We ran r2SCAN meta-GGA on interstitial F in β-Ga2Se3 (space group Cc) and found that its volume occupied by a single inserted F atom is 1.7 Å³ and its change in total magnetic moment of the cell on adding one F atom is 0.00 μB.